{"formula": "PtGe(001)/BiOF(001)", "xc": "r²SCAN+rVV10", "remark": "this method failed a lab check: work of separation", "work of separation W_sep [J m-2]": 0.54}
{"formula": "thallium plutonium tin telluride Tl3Pu2SnTe6", "sg": "C2/m", "xc": "r²SCAN+rVV10", "E_f [eV atom⁻¹]": -0.78}
{"formula": "cesium gold titanium nitride Cs2AuTi9N12", "sg": "P-1", "xc": "DFT (r2SCAN)", "ρ_calc [g/cc]": 4.52, "E_coh [eV atom⁻¹]": 5.84, "Fermi-level density of states [per eV per atom]": 0.25}
{"formula": "strontium calcium iodide SrCa2I6", "sg": "C2/m", "xc": "hybrid DFT (HSE06)", "computed band gap [eV]": 4.51}
{"formula": "potassium strontium vanadium oxide K2SrV4O12", "sg": "P4/nbm", "xc": "DFT (r2SCAN)", "static k value": 8.2}
{"formula": "Ga7P4N3", "sg": "R3m", "xc": "DFT (PBEsol)", "minimum optical phonon frequency ω_min at the Γ point (imaginary modes negative) [cm-1]": 46.18}
{"formula": "CoSbTe", "sg": "P213", "xc": "SevenNet-0 (machine-learned potential)", "E_f [eV atom⁻¹]": -0.24}
{"formula": "InAs0.1875P0.6875Sb0.125/AlP1−xSbx (x = 0.875) heterostructure (substrate: InAs0.8125P0.1875(001))", "xc": "HSE06 + spin-orbit coupling", "conduction band offset (AlP0.125Sb0.875 relative to InAs0.1875P0.6875Sb0.125) [eV]": 0.984, "valence band offset (InAs0.1875P0.6875Sb0.125 relative to AlP0.125Sb0.875) [eV]": -0.242, "computed bandgap of InAs0.1875P0.6875Sb0.125 [eV]": 0.689, "computed bandgap of AlP0.125Sb0.875 [eV]": 1.432}